DFT results

Within MACE-MPA-0 (machine-learned potential), Mg₃TaN₃ (space group Cmcm) is found to have a softest optical mode frequency at q = 0 (negative if unstable) of 50.46 cm^-1. Within DFT-HSE06, C₂₀H₁₈FeO (space group P2₁) is found to have a computed band gap of 4.0 eV. Ti4TaV3Mn2 (space group Amm2) was studied in DFT-HSE06, where its cell volume per atom equals 15 A^3/atom. MgIn₄ (space group I4/m) was studied in DFT-r2SCAN, where its unscreened free-carrier plasma energy ħω_p equals 8.67 eV, its minimum unscreened plasma energy over polarizations equals 8.61 eV, its first (lowest) plasmon energy equals 11.22 eV, its −ε′/ε″ (633 nm) equals 2.8, its solar-weighted absorptance of an optically thick sample equals 10 % and its visible transmittance T_vis at a film thickness of 10 nm equals 14 %. Within r2SCAN+rVV10, a TaRuSb(110) (F-43m)/SiGe(110) (F-43m) stack is found to have a work per unit area to separate the interface into two free surfaces of 2.51 J/m^2, a smallest cross-interface atomic separation of 2.46 angstrom and an interfacial dipole energy of -0.92 eV. Within DFT-r2SCAN, ScGaSi (space group C2/m) is found to have an elastic constant C46 of -23.3 GPa. Within r2SCAN+rVV10 with HSE06 band edges, Fm-3m Ir2P(110) on Fd-3m La2Hf2O7(110) (remark: this method failed a lab check: a barrier's change between two metals on one substrate) is found to have an electron barrier height of 2.52 eV and a hole barrier height of 3.38 eV. Au₄InGeSb₂ (space group Fmmm) was studied in DFT-r2SCAN, where its 5d-projected electron count per Au site in the occupied bands equals 9.6, its EF-referenced center of mass of the occupied Au 5d partial DOS equals -4.83 eV, its 5s-projected electron count per In site in the occupied bands equals 1.6, its EF-referenced center of mass of the occupied In 5s partial DOS equals -5.10 eV, its 5p-projected electron count per In site in the occupied bands equals 1.9 and its EF-referenced center of mass of the occupied In 5p partial DOS equals -3.73 eV. PtGeS (space group P213) (carriers: both) was studied in a model fitted to full electron-phonon transport (PBEsol, on bands fitted to HSE06's, with spin-orbit coupling), where its highest direction-averaged hole power factor (PF), modeled by a fit to full matrix elements equals 59 μW/(cm K²). CuRhF₅ (space group C2/c) was studied in r2SCAN+U+rVV10, where its energy separation between the spin-up and spin-down valence band maxima equals 0.02 eV and its opposite-spin conduction band edge above the CBM equals 0.81 eV. Within r2SCAN+rVV10, the (101) facet of Se₈S (space group C2) is found to have a specific surface energy of 0.2 J/m^2. Within DFT-HSE06, the (110) facet of TiGe₂O₆ (space group C2/c) (outermost layer O, subsurface O and Ti, from the bulk band edges) is found to have an E_vac − E_VBM of 8.8 eV. PdSn3 on InAlAs2(001) was studied in r2SCAN with HSE06 band edges (remark: this method failed its lab check), where its electron barrier height equals 0.73 eV and its hole barrier height equals 0.63 eV. C₁₀H₁₆BrCuN₄S₂ (space group C2/c) was studied in r2SCAN+rVV10, where its distance to the convex hull equals 185 meV/atom, its cohesion energy equals 4.39 eV/atom and its crystallographic density Dx equals 1.80 g/cm³. Ba₂RhCuGa₆ (space group R-3m) was studied in DFT-r2SCAN, where its ΔEf equals -0.5 eV/atom. Ra₂CuSi₂O₇ (space group P-42₁m) was studied in r2SCAN shifted to the HSE06 gap, where its refractive index extrapolated to infinite wavelength equals 1.70, its ion-clamped dielectric constant equals 2.88, its index of refraction at 589 nm equals 1.72, its Δn (long-wavelength limit) equals 0.042, its birefringence Δn at 589 nm equals 0.055 and its V-number equals 37. An aluminum vacancy in aluminium selenide (space group Cc) (on the 4a site, fractional coordinates 0, 0.08, 0) was studied in DFT-HSE06, where its trap level Et − Ev (2-/3-) equals 2.27 eV and its trap depth Ec − Et (2-/3-) equals 0.70 eV. potassium nonahydridorhenate(VII) (space group P-62m) was studied in HSE06+D3, where its computed band gap equals 6.4 eV. Within SOGGA, CoPt12Ni3 (space group P4/mmm) (remark: doubtful: it includes the strain energy of another functional's geometry) is found to have a ΔEf of -0.1 eV/atom. CoFe3(PO4)4 (space group Pm) was studied in r2SCAN+U, where its distance to the convex hull equals 20 meV/atom and its crystallographic density Dx equals 3.68 g/cm³. ordered Ga₀.₂₅Al₀.₇₅Sb (space group Pmn2₁) (start: r²SCAN) was studied in GW (G0W0 from r2SCAN), where its computed band gap equals 1.6 eV. Within r2SCAN+U, Y₂CoGeO₆ (space group P2₁/c) is found to have a Néel temperature of 4.6 K, a T_ord (mean field) of 8.8 K, a θCW of -17 K, a total magnon bandwidth W_mag of 2.2 meV and a largest spin-wave velocity of 1.3 km s⁻¹. Within r2SCAN+rVV10, AgSbSe2 (space group C2/c) is found to have an elastic constant C11 of 69.6 GPa, an elastic constant C12 of 31.1 GPa, an elastic constant C13 of 32.3 GPa, an elastic constant C22 of 39.8 GPa, an elastic constant C23 of 11.5 GPa and an elastic constant C33 of 73.7 GPa. The (001) surface of Pb4SSe2Te (space group C2/m) (7.1 Å film) was studied in DFT-r2SCAN (remark: doubtful: the cell's symmetry or starting geometry may have kept it from a lower structure), where its E_vac − E_CBM equals 4.8 eV. Within HSE06+SOC, monoclinic Cu₂SiS₃ is found to have an undoped electrical conductivity over relaxation time at 900 K of 0.00017 ×10¹⁸ per Ω m s. orthorhombic nickel diselenide was studied in r2SCAN shifted to the HSE06 gap, where its real part of the refractive index for E ∥ a at 589 nm equals 5.20, its refractive index n along [010] at λ = 589 nm equals 4.65 and its refractive index n in the crystallographic c direction at λ = 589 nm equals 4.68. Zr₅Zn (space group P-62m) (+1.5% shear, axes [1-100] and [11-20]) was studied in DFT-r2SCAN (remark: without LO-TO splitting), where its highest-frequency Γ mode without LO–TO splitting equals 198 cm^-1. Within r2SCAN+rVV10, P63/mcm Zr5Ge3(0001) on P-3m1 SrMg2Sb2(0001) (remark: this method failed a lab check: work of separation) is found to have a work per unit area to separate the interface into two free surfaces of 2.39 J/m^2. Rb₂LiPO₄ (space group Cmc2₁) was studied in DFT-r2SCAN, where its frequency of the highest phonon mode equals 1092 cm^-1, its highest Γ-point LO phonon wavenumber equals 1091 cm^-1, its first moment of the normalized phonon density of states equals 390 cm^-1, its equivalent Debye temperature for the first phonon frequency moment equals 748 K, its largest gap in the phonon spectrum equals 303 cm^-1 and its vibrational zero-point energy equals 72.5 meV/atom. MnAl2Se3S (space group P1) was studied in DFT-r2SCAN, where its frequency of the highest phonon mode equals 449 cm^-1, its highest Γ-point LO phonon wavenumber equals 449 cm^-1, its first moment of the normalized phonon density of states equals 211 cm^-1, its equivalent Debye temperature for the first phonon frequency moment equals 406 K, its largest gap in the phonon spectrum equals 38 cm^-1 and its vibrational zero-point energy equals 39.3 meV/atom. Rb₃Cr₂NpSe₆ (space group C2/m) was studied in DFT-HSE06, where its computed band gap equals 1.3 eV. Within r2SCAN+rVV10, KHg2F6 (space group C2/m) is found to have a lightness (L*) of 44, a CIELAB red-green coordinate a* of 12, a CIELAB b* of 21 and a CIELAB chroma C* of 24.